formula, space group, case, method, "Seebeck coefficient (1e+18 cm⁻³ doping, 600 K) [uV/K]", "Seebeck coefficient (1e+19 cm⁻³ doping, 600 K) [uV/K]", "Seebeck coefficient (1e+20 cm⁻³ doping, 600 K) [uV/K]", "Seebeck coefficient (1e+21 cm⁻³ doping, 600 K) [uV/K]"
MgZnSe₂, Cm, holes, HSE06 + SOC, 643, 446, 254, 100